rhombohedral ScBiSbInO₆ in R3, no. 146, P = 8 GPa / DD-PBE0 / calculated Eg (direct): 4.091 eV
M-type LuTaO₄ / hybrid DFT (HSE06) / calculated Eg (direct): 5.785 eV